Simulation summary

compound; symmetry; system; method; remark; result
(001) BeCdSn2As4 surface; I-42m; -; r2SCAN+rVV10; -; specific surface energy 0.87 J m⁻²
Ag2As2Se5; C2/m; evaluated at temperature T = 300 K; r2SCAN+rVV10; "metallic, and in good metals electrons carry most of the heat; the lattice part leaves out scattering by electrons, so may be too high"; LTC along the b-axis 1.7 W/(m·K)
Tl3GaAlSb5; Imm2; -1.6% biaxial strain in the (010) plane; PET-OMat-S (machine-learned potential); -; atomic volume 34.5 Å3/atom
Cs2Pt(CO3)2; C2/m; -; r2SCAN shifted to the HSE06 gap; -; "energy at which direct absorption first reaches 1 per micrometre 4.69 eV; theoretical onset energy in excess of the band gap E_g 1.51 eV; energy at which direct absorption first reaches 10 per micrometre 6.01 eV; α_direct at λ = 589 nm 0.00 per μm; photovoltaic efficiency limit of a 0.5 μm film from direct optical transitions 0.1 %"